Computed values

With r2SCAN+rVV10, we obtain for a Fe (110)/ZrO2 (101) (tetragonal zirconia structure) stack a film–substrate separation of 1.51 Å.
Calculations on Mg6Se5S [#157] with r²SCAN yield an incompressibility of 51 GPa.
With r²SCAN, we obtain for Cs2ZrBr5I [#107] (under biaxial strain of -0.8% in the (100) plane) an elastic strain energy of 0.339 meV atom⁻¹ and a mean in-plane normal stress in the tension-positive convention of -0.179 GPa.
Calculations on Ba4Hf3TiO12 [#38] with r²SCAN yield a vibrational free energy F_vib at T = 50 K of 54 meV atom⁻¹, a vibrational free energy F_vib at T = 100 K of 51 meV atom⁻¹, a vibrational free energy F_vib at T = 200 K of 39 meV atom⁻¹, a vibrational free energy F_vib at T = 298 K of 17 meV atom⁻¹, a vibrational free energy F_vib at T = 600 K of -87 meV atom⁻¹ and a vibrational free energy F_vib at T = 1000 K of -281 meV atom⁻¹.
Calculations on HfNi2Si2 [#139] (at a pressure of 10 GPa) with HSE06 yield a density of electronic states g(E) within roughly 0.2 eV on either side of the Fermi level of 0.331 states/eV per atom.
With HSE06+SOC, we obtain for Ca2ZnSb2 [#36] a Seebeck coefficient at zero doping and T = 600 K of -60 μV K⁻¹ and a Seebeck coefficient at zero doping and T = 900 K of -59 μV K⁻¹.
Calculations on LiNbO3-type zinc metatitanate with HSE06 yield a magnetic moment per atom of 0.00 μB per atom.
With r2SCAN+U, we obtain for ZnMn3(P2O7)2 [#14] an E above hull of 60 meV atom⁻¹ and a density of 3.87 g/cm^3.
Calculations on Se vacancy in Cu6TaNbSe8 [F-43m] (site 16e at 0.62 0.62 0.62) with r2SCAN with HSE06 band edges yield a number of unpaired electrons (q = +1) of 1, a number of unpaired electrons (q = 0) of 0.00 and a number of unpaired electrons (q = -1) of 1.
With HSE06+D3(BJ), we obtain for Ta2Se5 [#59] an E_f of -0.40 eV atom⁻¹.
Calculations on YBO3 (yttrium borate) [#63] with r2SCAN+SOC yield a spin splitting of the valence band of 0.00 meV, a k-linear spin-splitting coefficient of the valence band of 0.00 eV Å, a spin-orbit-induced spin splitting in the conduction band of 0.00 meV and a linear spin-splitting coefficient of the conduction band of 0.00 eV Å.
Calculations on Na2H2Te [C2/c] with HSE06 (remark: doubtful) yield a mh* (harmonic average over directions) of 1.263 m0.
Calculations on antiperovskite Pr3InN with r2SCAN+rVV10 yield a bare intraband plasma frequency ħω_p of 3.21 eV, an energy of the lowest plasmon mode of 0.64 eV, an interband absorption onset energy of 0.72 eV, an optical transparency window width ΔE above the plasmon of 0.09 eV, a solar-weighted absorptance of an optically thick sample of 49 % and a VLT (10 nm film) of 21 %.
With r2SCAN+rVV10, we obtain for (SCl3)(ICl4) [#14] an E_f of -0.37 eV atom⁻¹.
Calculations on SrAu10Zn2 [Fmmm] with r²SCAN yield a magnetic moment per atom of 0.00 μB per atom.
With r2SCAN+SOC, we obtain for holes in Ag2CdSnTe2Se2 [Fmm2] (remark: The undoped crystal's own electrons and holes change the coefficient by 10 μV/K or more up to 10¹⁹ per cm³ at 300 K, up to 10²⁰ at 600 K and up to 10²⁰ at 900 K, and the second set's often at heavier doping and lower temperature too. Those values, of which some even have their sign reversed, hang on the gap, and on giving electrons and holes the same relaxation time. r2SCAN usually makes a gap too narrow. HSE06 gives these bands a gap of 0.35 eV) a (S²σ/τ)_max at T = 300 K subject to abs(S) ≥ 100 μV/K of 9.2 ×10¹⁰ W/(m K² s).
Calculations on CuAlGeS4 [#82] with r2SCAN shifted to the HSE06 gap yield a refractive index in the long-wavelength limit of 2.46, a clamped-ion dielectric permittivity ε(∞) of 6.07, a 589 nm refractive index of 2.63, an optical anisotropy Δn in the long-wavelength limit of 0.062, a birefringence at 589 nm of 0.093 and an Abbe's number of 9.8.
With r²SCAN, we obtain for CaGaAl [#12] a volume-normalized absorption cross section of a small nanosphere in water (400–700 nm) of 10 μm²/μm³ and a volume-normalized absorption cross section of a small nanosphere in water (700–1350 nm) of 4.2 μm²/μm³.
With r²SCAN, we obtain for Zr12Al3Sb [#47] a magnetic moment per atom of 0.15 μB per atom.
With GGA-PBEsol, we obtain for a neutral Al interstitial in Ba3AlN3 [P63/m] (42-atom cell, from the pure elements) a formation energy E_f of -0.09 eV.
Calculations on the (111) facet of MnAl3 [#139] with r²SCAN yield an E_vac − EF of 4.25 eV.
Calculations on NiBe2 [Fd-3m] with r²SCAN yield a G of 120 GPa and an elastic modulus of 291 GPa.
With HSE06, we obtain for the (010) surface of InGa2Al2P5 [Cm] (5.9 Å film) a γ_surf of 0.92 J/m².
With r²SCAN, we obtain for the (010) surface of AlSiCN [Pca21] a surface IP of 4.89 eV.